First-principles data

| crystal | space group | case | functional | result |
|---|---|---|---|---|
| tetragonal La2NiP4Pt3 | #115 | - | r²SCAN | mean Bader charge (La) 1.65 e; mean Bader charge (Ni) 0.05 e; mean Bader charge (Pt) -0.69 e; mean Bader charge (P) -0.32 e |
| stibioclaudetite (AsO3Sb) | - | H_{i} defect | DD-RSH-CAM | transition level above valence band (+1/0) 3.79 eV; transition level below conduction band (+1/0) 1.59 eV; transition level above valence band (0/-1) 3.85 eV; transition level below conduction band (0/-1) 1.54 eV |